Cd2SSe2Sn (space group I4mm) / PET-OMat-S (machine-learned potential) / volume of the unit cell (12 atoms) 290.9 Å³
AlGa2Nb (space group I-4m2) / r²SCAN / unit cell volume 125.3 Å³ / number of atoms in the cell 8
ordered Mg0.2Zn0.8O (space group R-3m) / r²SCAN / cell volume (hexagonal axes) 289.7 Å³ / number of atoms in the cell 30
Al5RhTi (space group P4/mmm) / SCAN / conventional cell volume (Z = 1) 110.6 Å³
FeRuGa (space group P1) / PBEsol / volume of the unit cell 152.0 Å³ / number of atoms in the cell 12
S3SnTl2 (space group P2_1/m) / r²SCAN / unit cell volume 315.7 Å³ / number of formula units Z 2
BeGeP4SnZn (space group Ama2) / PBEsol (remark: doubtful: it relaxed to a cell whose proportions differ from the given one's by over 8%) / cell volume V 630.1 Å³ / number of atoms in the cell 32
CdO3Te (space group Pbca) / r2SCAN+rVV10 / unit-cell volume 648.4 Å³ / number of formula units Z 8
Al2O3 (space group Pna2_1) / PBEsol / volume of the unit cell (40 atoms) 361.7 Å³
Ag3Ge3Sc2 (space group Imma) / r²SCAN / unit cell volume (64 atoms) 1168 Å³ / volume per atom 18.25 Å³
CaO3Si (space group R-3c) / rSCAN / unit-cell volume (hexagonal axes) 409.5 Å³ / number of formula units Z 6 / volume per atom 13.65 Å³
In4LiMg (space group P4/mmm) / r²SCAN / cell volume V 274.0 Å³ / number of formula units Z 2
Mn8Nb3Si (space group P3m1) / PBE / unit cell volume 153.2 Å³ / number of formula units Z 1 / volume per atom 12.77 Å³
AlNb2Ni5 (space group Pmmm) / PBEsol / volume of the unit cell (Z = 1) 101.2 Å³ / volume per atom 12.65 Å³
Ag3Ba2In3Pd4 (space group Cmmm) / r²SCAN / conventional cell volume 541.9 Å³ / number of atoms in the cell 24
HfIn2 (space group P4/mmm) / PET-MAD-S 1.6 (machine-learned potential) / conventional cell volume (Z = 1) 69.92 Å³
GeO6Si2 (space group C2) / PBEsol / unit cell volume 234.7 Å³ / number of formula units Z 2
S3Sr4 (space group R-3m) / PBEsol / unit cell volume (hexagonal axes, 21 atoms) 638.0 Å³
AlB2-type B2Hf (space group P6/mmm) / PBEsol / unit cell volume (3 atoms) 29.19 Å³
Ca2Cu2Ga (space group Immm) / rev-vdW-DF2 / cell volume 204.2 Å³ / number of formula units Z 2
La2Sn3Zn6 (space group P-62m) / r²SCAN / unit cell volume 241.5 Å³ / number of atoms in the cell 11
ordered Ge0.125Si0.875 (space group I-42m) / PBEsol / unit cell volume 325.0 Å³ / number of atoms in the cell 16
Ca3In4Ni4 (space group I-43m) / r²SCAN / conventional cell volume (Z = 2) 463.3 Å³
ordered Hg0.4Zn0.6Se0.8Te0.2 (space group R3m) / r²SCAN / unit cell volume (hexagonal axes) 791.3 Å³ / number of atoms in the cell 30